First-principles data

crystal & space group & case & theory & result & experiment \\
\hline
RaSnSe2S & Pnma, #62 & - & r²SCAN+rVV10 & volumetric mass density 6.30 g cm⁻³; E_hull (compound itself excluded from the hull) 30 meV/atom; cohesive energy Ec 3.95 eV/atom & - \\
NaMn2O4 & P21, #4 & - & r²SCAN+U & volumetric mass density 4.69 g cm⁻³ & - \\
ScZrCN & R3m, #160 & - & DFT-r2SCAN & volumetric mass density 5.45 g cm⁻³; cohesive energy Ec 7.01 eV/atom; electronic density of states at the Fermi level N(EF) 0.077 per eV per atom & - \\
U7As2N10 & P-3m1 & - & DFT-r2SCAN & volumetric mass density 11.50 g cm⁻³; cohesive energy Ec 6.41 eV/atom; electronic density of states at the Fermi level N(EF) 0.55 per eV per atom & - \\
RbPS2F2 & C2/c, #15 & - & r²SCAN+rVV10 & volumetric mass density 2.61 g cm⁻³; cohesive energy Ec 3.81 eV/atom & - \\
rubidium iron molybdate & P-3m1, #164 & - & DFT-r2SCAN & volumetric mass density 3.65 g cm⁻³; E_hull (compound itself excluded from the hull) -6 meV/atom; cohesive energy Ec 5.37 eV/atom & - \\
Ce2SbH3 & P-3m1, #164 & - & DFT-r2SCAN & volumetric mass density 6.33 g cm⁻³; E_hull (compound itself excluded from the hull) 29 meV/atom; cohesive energy Ec 3.79 eV/atom & - \\
PaHfRh2 & Fm-3m, #225 & - & DFT-r2SCAN & volumetric mass density 13.52 g cm⁻³; cohesive energy Ec 6.51 eV/atom; electronic density of states at the Fermi level N(EF) 1.528 per eV per atom & - \\
Ge5Sb2Se8 & Cm & - & rev-vdW-DF2 & volumetric mass density 5.64 g cm⁻³ & - \\
Ta4VSi3 & I4/mcm & no spin & DFT-PBE & volumetric mass density 11.56 g cm⁻³; cohesive energy Ec 7.09 eV/atom; electronic density of states at the Fermi level N(EF) 0.43 per eV per atom & - \\
TlWF6 & R-3m & - & DFT-r2SCAN & volumetric mass density 6.23 g cm⁻³; E_hull (compound itself excluded from the hull) 1 meV/atom; cohesive energy Ec 4.56 eV/atom & - \\
LiPdSn4 & I4/mcm, #140 & - & DFT-r2SCAN & volumetric mass density 7.40 g cm⁻³; cohesive energy Ec 3.36 eV/atom; electronic density of states at the Fermi level N(EF) 0.35 per eV per atom & - \\
ZnMn2Se3 & Imm2, #44 & - & DFT-r2SCAN & volumetric mass density 4.71 g cm⁻³; E_hull (compound itself excluded from the hull) 9 meV/atom; cohesive energy Ec 3.49 eV/atom & - \\
Ca2Rh5B4 & Fmmm, #69 & - & DFT-r2SCAN & volumetric mass density 7.08 g cm⁻³; E_hull (compound itself excluded from the hull) 4 meV/atom; cohesive energy Ec 5.80 eV/atom; electronic density of states at the Fermi level N(EF) 0.38 per eV per atom & - \\
copper iron tin sulfide & I-42m, #121 & - & DFT-r2SCAN & volumetric mass density 4.53 g cm⁻³; E_hull (compound itself excluded from the hull) 20 meV/atom; cohesive energy Ec 3.92 eV/atom & density = 4.4 g/cm³ (stannite) \\
sodium lutetium tetrafluoride & P4/mmm, #123 & - & DFT-r2SCAN & volumetric mass density 6.03 g cm⁻³; E_hull (compound itself excluded from the hull) 19 meV/atom; cohesive energy Ec 5.42 eV/atom & - \\
Li2MnVF6 & R3, #146 & - & r²SCAN+U & volumetric mass density 3.55 g cm⁻³ & - \\
BaYCuS3 & Cmcm, #63 & - & DFT-r2SCAN & volumetric mass density 4.61 g cm⁻³; E_hull (compound itself excluded from the hull) -72 meV/atom; cohesive energy Ec 5.14 eV/atom & - \\
W3TeI4 & P-1 & - & r²SCAN+D4 & volumetric mass density 7.93 g cm⁻³; E_hull (compound itself excluded from the hull) 70 meV/atom & - \\
Mg2Cd3Pb4 & I4/mmm, #139 & - & DFT-r2SCAN & volumetric mass density 8.69 g cm⁻³; E_hull (compound itself excluded from the hull) 42 meV/atom; cohesive energy Ec 2.01 eV/atom; electronic density of states at the Fermi level N(EF) 0.44 per eV per atom & - \\
Sr2PdO2F2 & I4/mmm, #139 & - & DFT-r2SCAN & volumetric mass density 5.58 g cm⁻³; cohesive energy Ec 5.00 eV/atom; electronic density of states at the Fermi level N(EF) 0.377 per eV per atom & - \\
NaBiSn2Te4 & C2/m & - & r²SCAN+rVV10 & volumetric mass density 6.33 g cm⁻³; E_hull (compound itself excluded from the hull) 8 meV/atom; cohesive energy Ec 3.03 eV/atom & - \\
AlNb3O6 & R-3c, #167 & no spin & DFT-r2SCAN & volumetric mass density 6.09 g cm⁻³; cohesive energy Ec 6.71 eV/atom & - \\
MgPd2Sn & Fm-3m, #225 & - & DFT-r2SCAN & volumetric mass density 8.85 g cm⁻³; E_hull (compound itself excluded from the hull) -19 meV/atom; cohesive energy Ec 3.96 eV/atom; electronic density of states at the Fermi level N(EF) 0.33 per eV per atom & - \\
CaGaN & P4/nmm, #129 & - & optB86b-vdW & volumetric mass density 4.33 g cm⁻³; E_hull (compound itself excluded from the hull) -41 meV/atom; electronic density of states at the Fermi level N(EF) 0.15 per eV per atom & CaGaN (phase not stated): density = 4.268 g/cm³ (tetragonal, X-ray density) \\
thallium(I) orthovanadate & R3m, #160 & - & DFT-r2SCAN & volumetric mass density 7.67 g cm⁻³; E_hull (compound itself excluded from the hull) -34 meV/atom; cohesive energy Ec 4.45 eV/atom & - \\
MgAl2GeO6 & R3, #146 & - & DFT-r2SCAN & volumetric mass density 4.56 g cm⁻³; cohesive energy Ec 5.77 eV/atom & - \\
Lu2HgSe4 & P2/m, #10 & - & r²SCAN+rVV10 & volumetric mass density 7.46 g cm⁻³; E_hull (compound itself excluded from the hull) 95 meV/atom; cohesive energy Ec 4.42 eV/atom & - \\
NaBiMo2O8 & I-4 & - & r²SCAN+rVV10 & volumetric mass density 5.89 g cm⁻³; E_hull (compound itself excluded from the hull) -39 meV/atom; cohesive energy Ec 5.29 eV/atom & density = 5.713 g/cm³ (scheelite-type, single crystal, calculated from X-ray cell) \\
GdMnO3 & Pnma & - & r²SCAN+U & volumetric mass density 7.41 g cm⁻³; E_hull (compound itself excluded from the hull) -57 meV/atom & - \\
Y5Ni2Sb & I4/mcm, #140 & - & DFT-r2SCAN & volumetric mass density 5.81 g cm⁻³; cohesive energy Ec 4.61 eV/atom; electronic density of states at the Fermi level N(EF) 0.81 per eV per atom & - \\
Hf2TiC2F2 & R-3m, #166 & - & r²SCAN+rVV10 & volumetric mass density 9.14 g cm⁻³; cohesive energy Ec 7.11 eV/atom; electronic density of states at the Fermi level N(EF) 0.222 per eV per atom & - \\